Calculated properties

r2SCAN run on NiCuGa6 (space group Cmmm) finished: closest Ni–Ga contact distance = 2.42 Å, closest Cu–Ga contact distance = 2.47 Å